{"formula": "monoclinic GaMnLa2O6", "sg": "P2_1/c", "xc": "r2SCAN+U", "total spin moment [μB per formula unit]": 4.0}
{"formula": "orthorhombic Cu2BaGeO4", "sg": "I222", "xc": "HSE06 hybrid DFT", "total magnetic moment [μB per formula unit]": 0.00}
{"formula": "AgCu2PSe4", "sg": "I-42m", "xc": "r2SCAN meta-GGA", "magnetic moment [μB per formula unit]": 0.00}
{"formula": "CsLiWO4", "sg": "F-43m", "xc": "HSE06 hybrid DFT", "total spin moment [μB/formula unit]": 0.00}
{"formula": "tetragonal Ir2Si", "sg": "P4/nmm", "xc": "r2SCAN meta-GGA", "net magnetisation [μB per formula unit]": 0.00}
{"formula": "tetragonal Al2NiCo2Mo", "sg": "I4mm", "xc": "optPBE-vdW", "remark": "another spin order may be lower", "net magnetic moment [μB per formula unit]": 0.59}
{"formula": "LaI2", "sg": "R-3m", "xc": "r2SCAN+rVV10", "total magnetic moment [μB/formula unit]": 0.00}
{"formula": "orthorhombic VCr2O6", "sg": "Cmcm", "xc": "r2SCAN+U", "remark": "the magnetic order is undecided", "M_tot per f.u. [μ_B]": 0.00}